Ga2IClBr4 (P1)
functional: r2SCAN+rVV10
computed direct band gap: 2.416 eV